{"formula": "MoRu₇", "sg": "P-6m2", "xc": "DFT (r2SCAN)", "compressive thermal stress along a per unit temperature rise in a fixed cell at 300 K [MPa/K]": 5.4, "temperature derivative of thermal pressure in the b direction at 300 K [MPa/K]": 5.4, "thermal pressure slope ∂P_th/∂T along c at 300 K [MPa/K]": 7.5}
{"formula": "Sc5Ge3", "sg": "P63/mcm", "xc": "DFT (r2SCAN)", "compressive thermal stress along a per unit temperature rise in a fixed cell at 300 K [MPa/K]": 2.8, "temperature derivative of thermal pressure in the b direction at 300 K [MPa/K]": 2.8, "thermal pressure slope ∂P_th/∂T along c at 300 K [MPa/K]": 2.9}